* Hf2CuAs4 (No. 115): PBEsol frequency of the lowest Γ-point optical mode (negative values denote imaginary frequencies) 66.18 cm⁻¹, phonon-limited basal-plane resistivity at 300 K 10.11 μΩ cm, ρ_ph(300 K) along c 59.33 μΩ cm, electron-phonon coupling constant λ 0.256, electronic mean free path ℓ at 300 K 14.72 nm
* Mg2VRh5B2 (P4/mbm): r2SCAN bulk elastic modulus 207 GPa